Simulation summary

Tl2ErInI6 (R3) by r²SCAN+rVV10 → cell volume V (hexagonal axes) 1317 Å³, number of atoms in the cell 30, volume per atom 43.91 Å³
CsKAuBi (Ama2) by r²SCAN+D3(BJ) → cell volume 625.2 Å³, number of atoms in the cell 16, volume per atom 39.08 Å³
AuAg2 (C2/m) by SOGGA → unit-cell volume (Z = 2) 98.66 Å³
NaICl6 (R-3) by PET-MAD-S 1.6+D3(BJ) (machine-learned potential) → cell volume (hexagonal axes) 651.2 Å³, number of atoms in the cell 24
Ti10MnSb5 (I422) by r2SCAN → volume of the conventional unit cell 579.5 Å³, number of atoms in the cell 32
Sn2SeTe (R-3m) by PBE → volume of the unit cell (hexagonal axes) 366.8 Å³, number of formula units Z 3
Pb2SiGe3 (Cm) by r²SCAN+SOC → unit cell volume 332.1 Å³, number of formula units Z 2
La2AgIn (Fm-3m) by r2SCAN → volume of the conventional unit cell 477.3 Å³, number of atoms in the cell 16, volume per atom 29.83 Å³